Computed values

tetragonal PrTiGe (praseodymium titanium germanide) (P4/nmm) was studied in PBEsol+DMFT, where its Sommerfeld coefficient equals 12.525 mJ/(mol K²). Within DFT (r2SCAN), Ba2Ag3In6 (P-62m) is found to have an energy above the convex hull of 60 meV atom⁻¹, a cohesive energy of 2.83 eV atom⁻¹, a D(EF) of 0.40 per eV per atom, an unenhanced Sommerfeld coefficient γ of 10.4 mJ/(mol K²) and a ρ of 6.98 g/cm³. cubic Nb6InBi intermetallic (Pm-3) was studied in PBEsol+DMFT, where its Sommerfeld coefficient equals 35.384 mJ/(mol K²). Within PBEsol+DMFT at 600 K with a fixed double counting, TbTiSi (P4/nmm) (remark: 4f levels left out) is found to have a magnetic-ion character at the poorer band edge in DMFT, set to 0 if gapless or if a wide band determines the gap of 0.00 % and an electronic heat capacity coefficient by DMFT of 11.58 mJ/(mol K²).